Computed values

At the r2SCAN level, Tl2SrTa2O7 in I4/mmm shows a formation energy relative to the convex hull of 0.0 meV per atom, an E_coh per atom of 6.14 eV per atom, a calculated density of 8.85 g/cm³ and a formation energy per atom including spin-orbit coupling of -2.625 eV per atom. At the r²SCAN+rVV10 level, monoclinic Cs3Y2ScSe6 in C2/m, #12 shows a formation energy relative to the convex hull of 7 meV per atom, an E_coh per atom of 4.60 eV per atom and a calculated density of 4.91 g/cm³. At the r²SCAN+rVV10 level, monoclinic AgPb2BrCl4 in C2/m, #12 shows a formation energy relative to the convex hull of 26 meV per atom, an E_coh per atom of 3.19 eV per atom, a calculated density of 6.07 g/cm³ and a formation energy per atom including spin-orbit coupling of -1.102 eV per atom. According to r²SCAN+rVV10, triclinic C14H9ClN4O5S in P-1, #2 has a formation energy relative to the convex hull of 424 meV per atom, an E_coh per atom of 5.02 eV per atom and a calculated density of 1.74 g/cm³. According to r²SCAN+rVV10, C21H14BrFO2S in P-1 has a formation energy relative to the convex hull of 246 meV per atom, an E_coh per atom of 5.24 eV per atom and a calculated density of 1.72 g/cm³. According to r2SCAN, tetragonal K2Li(NH2)3 in P42/m, #84 has a formation energy relative to the convex hull of 2 meV per atom, an E_coh per atom of 3.12 eV per atom and a calculated density of 1.62 g/cm³. According to r²SCAN+U, MnCrTeO6 in C2/c has a formation energy relative to the convex hull of 78 meV per atom, a calculated density of 5.69 g/cm³ and a formation energy per atom including spin-orbit coupling of -1.699 eV per atom. At the r2SCAN level, monoclinic Ca2Fe2N3 in C2/m, #12 shows a formation energy relative to the convex hull of 6 meV per atom, an E_coh per atom of 4.71 eV per atom and a calculated density of 4.20 g/cm³. At the r²SCAN+U level, orthorhombic ZnMnO2 in Pna21, #33 shows a formation energy relative to the convex hull of 9 meV per atom and a calculated density of 5.03 g/cm³. At the r2SCAN level, rhombohedral Li4Sn3Se8 in R-3m, #166 shows a formation energy relative to the convex hull of 36 meV per atom, an E_coh per atom of 3.24 eV per atom, a calculated density of 4.77 g/cm³ and a formation energy per atom including spin-orbit coupling of -0.817 eV per atom. According to r²SCAN+rVV10, monoclinic AgPuBr5 in C2/c, #15 has a formation energy relative to the convex hull of 62 meV per atom, an E_coh per atom of 3.24 eV per atom, a calculated density of 5.45 g/cm³ and a formation energy per atom including spin-orbit coupling of -1.202 eV per atom. At the r²SCAN+U level, tetragonal RbCeTa2O7 in P4/mmm, #123 shows a formation energy relative to the convex hull of 28 meV per atom and a calculated density of 6.91 g/cm³. According to r²SCAN+rVV10, orthorhombic CeErTe3 in Cmcm, #63 (remark: 4f levels left out) has a formation energy relative to the convex hull of 7 meV per atom, a calculated density of 7.02 g/cm³ and a net magnetic moment excluding Er 4f moments of 0.00 μB per formula unit. At the r²SCAN+U level, monoclinic Yb2RhWO6 in C2/m, #12 shows a formation energy relative to the convex hull of 251 meV per atom and a calculated density of 9.71 g/cm³. At the r²SCAN+rVV10 level, orthorhombic ordered RbI0.75Br0.25 in Cmmm, #65 shows a formation energy relative to the convex hull of 7 meV per atom, an E_coh per atom of 2.92 eV per atom, a calculated density of 3.58 g/cm³ and a formation energy per atom including spin-orbit coupling of -1.761 eV per atom. At the r²SCAN+U level, rhombohedral Sc2CrVO6 in R3, #146 shows a formation energy relative to the convex hull of 36 meV per atom and a calculated density of 4.48 g/cm³.